Calculated properties

When a (110)-oriented surface of HfZrAg2 in No. 99 (thickness t = 4.8 Å) is calculated with PBEsol, the surface energy is 1.67 J/m2.
When the (001) surface of Y2Zr2O7 in P-1 is calculated with r²SCAN, the surface ionization energy is 6.01 eV.
When CsGeAt3 in No. 160 is calculated with r2SCAN shifted to the HSE06 gap with spin–orbit coupling, the computed onset above band gap is 0.04 eV, the onset of direct absorption at 10 per μm is 1.20 eV, the direct absorption at 589 nm is 34 per μm and the efficiency of an ideal solar cell 0.5 μm thick by direct absorption is 9.4 %.
When Ba2Au2SnAs in No. 187 is calculated with r²SCAN, the resistivity times mean free path along worst axis is 575 ×10⁻¹⁶ Ω m² and the spin polarisation of current is -14 %.
We ran N12 on Ba2CaS3 in No. 164 and found that its energy of formation is -1.94 eV/atom.
We ran r2SCAN with spin–orbit coupling on Ni2PtCu5 in No. 139 and found that its orbital moments (spins along c, Pt) is 0.003 μB, its orbital moments (spins along a, Ni) is 0.022 μB and its orbital moments (spins along a, Pt) is -0.001 μB.
We ran r²SCAN on Nb5Rh6Cu in Immm and found that its interband ε2 (0.5 eV) is 94, its interband ε2 (0.75 eV) is 74, its interband ε2 (1 eV) is 66, its interband ε2 (1.25 eV) is 56, its interband ε2 (1.5 eV) is 43 and its interband ε2 (2 eV) is 32.
When C6H14N8O10S in C2/c is calculated with r2SCAN+rVV10, the energy above hull is 111 meV/atom, the cohesive energy is 4.50 eV/atom and the density is 1.91 g/cm³.
When Mn2Au6In in No. 12 is calculated with r²SCAN, the computed band gap is 0.00 eV.
When TaRhAl5 in No. 123 (same cell size and shape as ZrRhAl5) is calculated with r²SCAN, the mean distance to the nearest neighbour is 2.620 Å and the mean distance from the Ta site to its 12 nearest neighbours is 2.893 Å.
When C4H3NO4S4 in No. 14 is calculated with r2SCAN+rVV10 shifted to the HSE06 gap, the refractive index at long wavelengths is 2.02, the electronic permittivity is 4.10, the refractive index at 589 nm is 2.40, the birefringence at long wavelengths is 0.503, the birefringence at 589 nm is 0.887 and the onset of direct absorption at 1 per μm is 2.24 eV.
We ran r2SCAN with HSE06 band edges on interstitial Ga in BaGa4O7 in Pmn21 (remark: further charges may be stable) and found that its transition level above valence band (+3/+2) is 2.28 eV, its transition level below conduction band (+3/+2) is 2.30 eV, its transition level above valence band (+2/+1) is 2.85 eV, its transition level below conduction band (+2/+1) is 1.73 eV, its transition level above valence band (+1/0) is 4.55 eV and its transition level below conduction band (+1/0) is 0.03 eV.
When CaCm2H8 in No. 71 is calculated with r²SCAN, the distance to the next valence band of its spin is 0.96 eV.
We ran r2SCAN+rVV10 on the (101) surface of Ba2SrAs4 in Fdd2 (ending in 2 As over Sr and, on the other side, ending in As over As and 2 Ba) and found that its mean surface energy is 0.72 J/m² and its mean tensile surface stress averaged over directions is 0.6 N/m.
We ran r2SCAN+U on MnV3(PO4)6 in No. 1 and found that its field gradient Vzz (Mn) is -0.64 ×10²¹ V/m², its field gradient's asymmetry (Mn) is 0.28, its quadrupole coupling size (Mn) is 5.14 MHz and its highest NQR line (Mn) is 1.52 MHz.
We ran r²SCAN on Ag6CrSiO8 in No. 141 and found that its nearest neighbours (Si–O) is 1.64 Å, its nearest neighbours (Cr–O) is 1.65 Å and its nearest neighbours (Ag–O) is 2.19 Å.
We ran HSE06 on a lithium atom occupying a zinc lattice site (Li_Zn) in ZnTi(BO3)2 in No. 14 (remark: further charges may be stable) and found that its transition level above valence band (0/-1) is 0.72 eV and its transition level below conduction band (0/-1) is 3.67 eV.
When Sr2PbZrO6 in No. 14 (600 K) is calculated with r²SCAN, the median free path (heat carriers) is 19 nm, the median speed (heat carriers) is 2.9 km/s and the median lifetime (heat carriers) is 5.1 ps.
When Cu2FeAl in No. 123 is calculated with r²SCAN, the plasma frequency is 4.06 eV, the rms Fermi velocity is 3.91 ×10⁵ m/s, the resistivity times mean free path is 14.0 ×10⁻¹⁶ Ω m², the lowest plasma frequency is 2.15 eV, the highest plasma frequency is 4.73 eV and the resistivity times mean free path along best axis is 11.0 ×10⁻¹⁶ Ω m².
We ran r²SCAN on Ba3CaF8 in No. 139 and found that its hole mass (in the ab plane) is 4.8 m_e and its hole mass (along c) is 4.2 m_e.
When NiV2Te2O10 in P-1 (at 300 K) is calculated with r2SCAN+U, the median free path (heat carriers) is 22 nm, the median speed (heat carriers) is 2.8 km/s and the median lifetime (heat carriers) is 8.0 ps.
We ran r²SCAN on MgPdPtIn in No. 216 and found that its unscreened plasma energy of free electrons is 7.63 eV, its lowest plasmon is 14.21 eV, its plasmonic quality −ε1/ε2 at 633 nm is 1.5, its sunlight absorbed by an opaque piece is 26 %, its daylight through a 10 nm film is 55 % and its mean interband ε2 from 800 to 2500 nm is 14.
We ran PBEsol on MnPtNi2N in No. 123 and found that its volume is 10.8 Å³/atom.
We ran r²SCAN on Sr3Al2Sn3 in No. 63 and found that its plasma frequency is 1.41 eV, its rms Fermi velocity is 3.42 ×10⁵ m/s, its resistivity times mean free path is 90.4 ×10⁻¹⁶ Ω m², its lowest plasma frequency is 1.02 eV, its highest plasma frequency is 1.69 eV and its resistivity times mean free path along best axis is 64.0 ×10⁻¹⁶ Ω m².